Computed values

| crystal | symmetry | theory | result |
|---|---|---|---|
| orthorhombic CsB2C4N | Amm2, orthorhombic | r2SCAN+rVV10 | volume of the conventional unit cell 2334 Å³; number of formula units Z 20 |
| Sn2WO4 | P21/c | r2SCAN+rVV10 | volume of the conventional unit cell (Z = 2) 212.5 Å³ |
| orthorhombic Y3InS6 | Cmc21, orthorhombic | r2SCAN meta-GGA | volume of the conventional unit cell (40 atoms) 945.5 Å³ |
| cubic VSi | P213, cubic | r2SCAN meta-GGA | volume of the conventional unit cell (Z = 4) 104.6 Å³ |
| rhombohedral KLaTe2 | R-3m, rhombohedral | MACE-MPA-0 (machine-learned potential) | volume of the conventional unit cell (hexagonal axes) 480.9 Å³; number of formula units Z 3; volume per atom 40.08 Å³ |
| monoclinic Sc6Bi2SbSe3 | C2/m, monoclinic | HSE06 hybrid DFT | volume of the conventional unit cell 553.9 Å³; number of formula units Z 2 |
| cubic Cs2NaAlCl6 | Fm-3m, cubic | r2SCAN+U | volume of the conventional unit cell 1089 Å³; number of formula units Z 4 |
| Al7N3Sb4 | R3 | DFT (PBEsol) | volume of the conventional unit cell (hexagonal axes) 774.2 Å³; number of atoms in the cell 42 |
| rhombohedral sodium metaniobate | R3c, rhombohedral | SevenNet-0+D3(BJ) (machine-learned potential) | volume of the conventional unit cell (hexagonal axes, Z = 6) 367.1 Å³ |
| orthorhombic Ru2Pd3Sb5 | Pnma, orthorhombic | r2SCAN+rVV10 | volume of the conventional unit cell 769.2 Å³; number of formula units Z 4 |
| tetragonal LaCo2B2 | I4/mmm, tetragonal | PET-OMat-S (machine-learned potential) | volume of the conventional unit cell (10 atoms) 132.4 Å³ |
| monoclinic Nb2BiN6 | C2/m, monoclinic | r2SCAN meta-GGA | volume of the conventional unit cell 248.0 Å³; number of formula units Z 2 |
| cubic Cu3AgI4 | P-43m, cubic | GFN1-xTB (tight binding) | volume of the conventional unit cell 249.0 Å³; number of atoms in the cell 8 |
| trigonal AlB5N5P | P3m1, trigonal | rev-vdW-DF2 | volume of the conventional unit cell 110.5 Å³; number of atoms in the cell 12; volume per atom 9.209 Å³ |
| KZn4Sb3 | P-6m2 | DFT (PBE) | volume of the conventional unit cell 221.7 Å³; number of atoms in the cell 8 |
| orthorhombic LuTaN2O | Fmmm, orthorhombic | DFT (PBEsol) | volume of the conventional unit cell (Z = 8) 475.8 Å³; volume per atom 11.89 Å³ |
| La3NiN3 | P4/mmm | r2SCAN meta-GGA | volume of the conventional unit cell (7 atoms) 122.9 Å³ |
| tetragonal gallium monoarsenide | P42/mnm, tetragonal | GFN1-xTB (tight binding) | volume of the conventional unit cell 203.0 Å³; number of formula units Z 4 |
| triclinic Li2Ti2VN5 | P-1, triclinic | r2SCAN meta-GGA | volume of the conventional unit cell (Z = 2) 182.4 Å³ |
| monoclinic Na2AgAuS2 | C2/m, monoclinic | r2SCANh | volume of the conventional unit cell 331.0 Å³; number of formula units Z 2 |
| rhombohedral Sc4Co2RuSn | R-3m, rhombohedral | r2SCAN meta-GGA | volume of the conventional unit cell (hexagonal axes, Z = 3) 427.4 Å³ |
| orthorhombic TiSi3C4 | Amm2, orthorhombic | mBEEF | volume of the conventional unit cell (Z = 2) 174.9 Å³ |
| tetragonal CrCuGa2 | P4/mmm, tetragonal | r2SCAN meta-GGA | volume of the conventional unit cell (Z = 1) 55.08 Å³ |
| LaPt2In | Amm2 | r2SCAN meta-GGA | volume of the conventional unit cell (8 atoms) 176.7 Å³; volume per atom 22.09 Å³ |
| tetragonal ScTiIrGa | P4mm, tetragonal | r2SCAN meta-GGA | volume of the conventional unit cell (4 atoms) 66.12 Å³ |
| orthorhombic RuWCN | Amm2, orthorhombic | SevenNet-0 (machine-learned potential) | volume of the conventional unit cell 172.8 Å³; number of atoms in the cell 16; volume per atom 10.80 Å³ |
| monoclinic InBY4Sb6 | Cm, monoclinic | r2SCAN+SOC | volume of the conventional unit cell 796.9 Å³; number of atoms in the cell 24 |
| tetragonal dysprosium orthovanadate | P4/nbm, tetragonal | r2SCAN meta-GGA | volume of the conventional unit cell 139.7 Å³; number of atoms in the cell 12; volume per atom 11.64 Å³ |
| tetragonal dichromium boride | - | HSE12 | volume of the conventional unit cell (Z = 4) 107.8 Å³ |
| trigonal CuCdGaO3 | P3m1, trigonal | DFT (PBEsol) | volume of the conventional unit cell 65.83 Å³; number of formula units Z 1 |
| Ti2TaC3 | Immm | r2SCAN+SOC | volume of the conventional unit cell (Z = 2) 125.7 Å³ |
| Zn2SnGeAs4 | I-4 | DFT-LDA | volume of the conventional unit cell (16 atoms) 371.2 Å³ |